Simulation summary

## KSn2Br5 (space group I4/mcm, No. 140)
DFT (r2SCAN) results
remark: or more
electron effective mass in the heaviest direction: 50 m0